Task: estimate the optB88-vdW result for In8SbPAs6 (Cm).
Answer: conventional cell volume 973.0 Å³ and number of formula units Z 2

Q: What does PET-OMAD-S (machine-learned potential) give for HfZrN2 (C2/m)?
A: The unit cell volume is 288.8 Å³ and the number of atoms in the cell is 24.

Q: What does r2SCAN+U give for Li5Al2Mo3O10 (Cmc21)?
A: The unit-cell volume (80 atoms) is 739.2 Å³ and the volume per atom is 9.240 Å³.

Q: What does PBE give for IrCu (P4/mmm)?
A: The conventional cell volume (Z = 1) is 26.93 Å³ and the volume per atom is 13.47 Å³.

Q: What does r2SCAN+rVV10 give for ScSn2Bi3 (R-3m)?
A: The unit cell volume (hexagonal axes, 18 atoms) is 543.1 Å³.

Q: What does r2SCAN give for Mg3IrZn2 (P2/m)?
A: The conventional cell volume is 96.48 Å³ and the number of atoms in the cell is 6.

Task: estimate the r2SCAN result for Mg2In3Br11 (R-3m).
Answer: conventional cell volume (hexagonal axes, 48 atoms) 1773 Å³ and volume per atom 36.93 Å³

Task: estimate the PBE+D3(BJ) result for ZrTiSe4 (P2/m).
Answer: unit cell volume 134.3 Å³, number of formula units Z 1 and volume per atom 22.38 Å³

Q: What does MACE-MPA-0 (machine-learned potential) give for MnV (P-6m2) (remark: doubtful: it relaxed to a cell whose proportions differ from the given one's by over 8%)?
A: The unit cell volume (Z = 1) is 24.01 Å³.

Task: estimate the SevenNet-l3i5 (machine-learned potential) result for Au4BP (P4/mmm).
Answer: cell volume 104.5 Å³ and number of atoms in the cell 6

Task: estimate the HSE06 result for UV2 (Fd-3m).
Answer: volume of the conventional unit cell (Z = 8) 376.9 Å³ and volume per atom 15.71 Å³

Task: estimate the r2SCAN result for RuTe2 (Pa-3).
Answer: cell volume V 267.1 Å³ and number of formula units Z 4

Q: What does r2SCAN give for Hf3PtC2 (P63/mmc)?
A: The volume of the unit cell is 175.8 Å³, the number of formula units Z is 2 and the volume per atom is 14.65 Å³.

Task: estimate the LAK result for hexagonal close-packed Tl.
Answer: cell volume V (2 atoms) 71.52 Å³

Q: What does PET-MAD-S 1.6 (machine-learned potential) give for SrY2F8 (C2/m)?
A: The unit cell volume is 290.7 Å³ and the number of atoms in the cell is 22.

Task: estimate the LDA result for CsCl-type TlI (Pm-3m).
Answer: cell volume (Z = 1) 66.86 Å³ and volume per atom 33.43 Å³